DFT results

Calculations on Hg₂SSe in P3m1, #156 with LAK yield a volume of the conventional unit cell of 118.3 Å³ and a number of formula units Z of 1.
With DFT (PBEsol), we obtain for Ta₂TiCo₉ in P3̄m1, #164 a cell volume V of 136.4 Å³, a number of formula units Z of 1 and a volume per atom of 11.37 Å³.
With r2SCAN meta-GGA, we obtain for La₂Ni₄ZnSb₃ in P4̄m2, #115 a volume of the conventional unit cell of 193.3 Å³, a number of formula units Z of 1 and a volume per atom of 19.33 Å³.
With HISS, we obtain for CuSc3N2S2 in P-4m2 a cell volume (8 atoms) of 134.7 Å³ and a volume per atom of 16.84 Å³.
With DFT (PBEsol), we obtain for BaTiO3 in Amm2 a unit-cell volume of 126.9 Å³ and a number of formula units Z of 2.
With r2SCAN meta-GGA, we obtain for Mo₂RhIr in Pmm2, #25 a conventional cell volume of 58.44 Å³, a number of atoms in the cell of 4 and a volume per atom of 14.61 Å³.
With r2SCAN+rVV10, we obtain for Li₂HfI₆ in R3̄, #148 a unit cell volume (hexagonal axes, 27 atoms) of 912.9 Å³.
With DFT (PBEsol), we obtain for TaTi₄Pt₃ in Cmmm, #65 a volume of the unit cell (Z = 2) of 249.4 Å³.
Calculations on Zr₄O₅N₂ in Cm, #8 with r2SCAN+rVV10 yield a conventional cell volume (Z = 2) of 266.4 Å³.
Calculations on ScNiC2 in P4/nmm with r2SCAN meta-GGA yield a unit cell volume of 81.20 Å³, a number of formula units Z of 2 and a volume per atom of 10.15 Å³.
Calculations on CoPt3Se8 in R-3m with r2SCAN+rVV10 yield a volume of the unit cell (hexagonal axes, Z = 3) of 765.6 Å³ and a volume per atom of 21.27 Å³.
With BEEF-vdW, we obtain for TiCoGa₅ in P4/mmm, #123 a conventional cell volume (7 atoms) of 110.2 Å³ and a volume per atom of 15.74 Å³.